Calculated properties

## K2MnSb2Se6 (space group C2/m)
r2SCAN+rVV10 results
E_hull: 65 meV/atom
cohesive energy: 3.18 eV atom⁻¹
electronic DOS g(E_F): 0.46 per eV per atom
bare Sommerfeld coefficient: 12.0 mJ/(mol K²)
D_calc: 4.48 g/cm^3
formation energy E_f calculated with spin–orbit coupling (SOC): -0.709 eV atom⁻¹

## Sc3Rh4 (space group R-3)
r2SCAN results
E_hull: 24 meV/atom
cohesive energy: 5.76 eV atom⁻¹
electronic DOS g(E_F): 0.56 per eV per atom
bare Sommerfeld coefficient: 9.24 mJ/(mol K²)
D_calc: 8.09 g/cm^3

## Ca6Ni2In (space group Immm)
r2SCAN results
E_hull: 58 meV/atom
cohesive energy: 2.86 eV atom⁻¹
electronic DOS g(E_F): 0.57 per eV per atom
bare Sommerfeld coefficient: 12.15 mJ/(mol K²)
D_calc: 3.05 g/cm^3

## Cs3Au2 (space group Pnma)
r2SCAN results
E_hull: 28 meV/atom
cohesive energy: 2.05 eV atom⁻¹
electronic DOS g(E_F): 0.83 per eV per atom
bare Sommerfeld coefficient: 9.80 mJ/(mol K²)
D_calc: 5.42 g/cm^3
formation energy E_f calculated with spin–orbit coupling (SOC): -0.235 eV atom⁻¹

## EuCrF5 (space group P21/c)
r2SCAN+U results
E_hull: 33 meV/atom
electronic DOS g(E_F): 0.68 per eV per atom
bare Sommerfeld coefficient: 11.27 mJ/(mol K²)
D_calc: 4.64 g/cm^3

## W2RhB2 (space group P4/mbm)
r2SCAN results
E_hull: 83 meV/atom
cohesive energy: 7.03 eV atom⁻¹
electronic DOS g(E_F): 0.33 per eV per atom
bare Sommerfeld coefficient: 3.90 mJ/(mol K²)
D_calc: 14.68 g/cm^3
formation energy E_f calculated with spin–orbit coupling (SOC): -0.267 eV atom⁻¹

## Mn2ZrS4 (space group P4122)
r2SCAN results
heat capacity at 50 K and constant volume: 42.0 J/(mol K)
heat capacity at 100 K and constant volume: 96.6 J/(mol K)
heat capacity at 200 K and constant volume: 144.9 J/(mol K)
heat capacity at 298 K and constant volume: 160.3 J/(mol K)
heat capacity at 600 K and constant volume: 170.8 J/(mol K)
heat capacity at 1000 K and constant volume: 172.9 J/(mol K)

## amorphous Co64B26Si10
r2SCAN results
remark: a learned potential made the glass
lattice vibrational entropy at 300 K: 2.68 k_B per atom
phonon zero-point energy: 56.1 meV/atom

## CoHf2Se6 (space group P-3m1)
PET-MAD, harmonic, on a structure that the potential relaxed and DFT didn't results
first phononic band gap edge ratio from a machine-learned interatomic potential (upper/lower, 1 when there is no gap): 1
zero-point energy from a machine-learned potential: 27.3 meV/atom
S_vib (298 K, MLIP): 332.1 J/(mol K)

## Zn3Sn2O7 (space group Cmc21)
r2SCAN results
vibrational entropy at 50 K: 16 J/(mol K)
vibrational entropy at 100 K: 62 J/(mol K)
vibrational entropy at 200 K: 162 J/(mol K)
vibrational entropy at 298 K: 246 J/(mol K)
vibrational entropy at 600 K: 427 J/(mol K)
vibrational entropy at 1000 K: 574 J/(mol K)

## CaMn4Se8 (space group R-3m)
r2SCAN results
E_hull: 57 meV/atom
cohesive energy: 3.62 eV atom⁻¹
electronic DOS g(E_F): 0.51 per eV per atom
bare Sommerfeld coefficient: 15.6 mJ/(mol K²)
D_calc: 4.57 g/cm^3

## Sr(OH)Cl (strontium chloride hydroxide) (space group P63mc)
r2SCAN+rVV10, harmonic results
r2SCAN ratio of the top to the bottom of the first phonon gap (1 if gapless): 1.12
r2SCAN ZPE: 103.5 meV/atom
r2SCAN phonon entropy S_ph(298 K): 101.2 J/(mol K)